DFT results

At the vdW-DF level, cubic Na$_2$S ((001) plane strained biaxially by +2%) shows an elastic strain energy of 3.459 meV atom⁻¹ and a mean in-plane stress (negative in compression) of 1.104 GPa.
At the optB88-vdW level, tetragonal AlBAs$_2$ (space group P$\bar{4}$m2) (+0.5% [100] uniaxial strain) shows an elastic strain energy of 0.226 meV atom⁻¹ and a stress along the uniaxial loading direction (positive for tension) of 0.769 GPa.
According to CHGNet 0.3.0 (machine-learned potential), zinc-blende AlAs (space group F-43m) (-0.75% biaxial strain in the (110) plane) has an elastic strain energy of 0.356 meV atom⁻¹ and a mean in-plane stress (negative in compression) of -0.471 GPa.
According to GGA-PBEsol, Ga2AlNAs2 (space group I-4m2) (-1% biaxial strain in the (001) plane) has an elastic strain energy of 1.661 meV atom⁻¹ and a mean in-plane stress (negative in compression) of -1.445 GPa.
At the PET-OMat-S (machine-learned potential) level, orthorhombic ScTaB$_2$ (space group Pmn2$_1$) ((010) plane strained biaxially by -0.75%) shows an elastic strain energy of 1.932 meV atom⁻¹ and a mean in-plane stress (negative in compression) of -3.511 GPa.
According to GGA-PBE, cubic Mg$_3$NF$_3$ (space group Pm$\bar{3}$m) ((111) plane strained biaxially by +1.2%) has an elastic strain energy of 2.438 meV atom⁻¹ and a mean in-plane stress (negative in compression) of 2.821 GPa.
According to PBE+D3(BJ), wurtzite CdS (+1.5% biaxial strain in (0001), no Poisson relaxation) has an elastic strain energy of 4.727 meV atom⁻¹ and a mean in-plane stress (negative in compression) of 1.999 GPa.
At the PET-OMat-S (machine-learned potential) level, cubic Pt (space group Fm$\bar{3}$m) (-0.8% [110] uniaxial strain) shows an elastic strain energy of 0.521 meV atom⁻¹ and a stress along the uniaxial loading direction (positive for tension) of -1.358 GPa.
According to PBE+D3, rock-salt CaSe (space group Fm-3m) (+1.2% biaxial strain in the (001) plane) has an elastic strain energy of 2.693 meV atom⁻¹ and a mean in-plane stress (negative in compression) of 1.400 GPa.
According to GFN1-xTB (tight binding), zinc-blende SiC (+1% [001] uniaxial strain) has an elastic strain energy of 0.864 meV atom⁻¹ and a stress along the uniaxial loading direction (positive for tension) of 2.465 GPa.
According to EAM (force field), orthorhombic Fe$_3$Co$_2$Ni$_7$ (space group Pmm2) ((001) plane strained biaxially by +2.4%) has an elastic strain energy of 4.375 meV atom⁻¹ and a mean in-plane stress (negative in compression) of 2.240 GPa.
According to PET-MAD-S 1.6+D3(BJ) (machine-learned potential), monoclinic Li$_4$AgF$_5$ (space group C2/m) (+1.5% biaxial strain in (001), no Poisson relaxation) has an elastic strain energy of 1.972 meV atom⁻¹ and a mean in-plane stress (negative in compression) of 2.135 GPa.